{"formula": "BaAg2Al3", "sg": "P6/mmm, no. 191", "xc": "PET-OMat-S (machine-learned potential)", "remark": "without LO-TO splitting", "highest zone-center phonon [cm-1]": 260}
{"formula": "Y3Os2O10", "sg": "P-1", "xc": "r2SCAN", "sizes of spin moments (with spin-orbit coupling, Os) [μB]": 0.20, "net spin moment (with spin-orbit coupling) [μB per formula unit]": 0.96}
{"formula": "Pb3Ga3Ge2SbO14", "sg": "P321, no. 150", "case": "121Sb Mössbauer spectrum", "xc": "r2SCAN", "isomer shift against InSb (Sb) [mm/s]": 8.19, "quadrupole coupling (Sb) [mm/s]": 1.64, "field gradient Vzz (Sb) [×10²¹ V/m²]": -3.74, "field gradient's asymmetry (Sb)": 0.00}
{"formula": "Pd4Cu4Zn", "sg": "I4/mmm, no. 139", "xc": "r2SCAN", "reflectance (450 nm) [%]": 53, "reflectance (550 nm) [%]": 60, "reflectance (633 nm) [%]": 64, "reflectance (650 nm) [%]": 64}